rucklidgeite (PbBi₂Te₄) / r2SCAN+rVV10 shifted to the HSE06 gap / calculated onset above band gap: 0.26 eV / onset of direct absorption at 10 per μm: 1.54 eV / direct absorption at 589 nm: 87 per μm / efficiency of an ideal solar cell 0.5 μm thick by direct absorption: 24.8 %
BaOs2O8 (C2/m) / r2SCAN+rVV10 shifted to the HSE06 gap / calculated onset above band gap: 0.15 eV / onset of direct absorption at 10 per μm: 2.40 eV / direct absorption at 589 nm: 3.5 per μm / efficiency of an ideal solar cell 0.5 μm thick by direct absorption: 21.9 %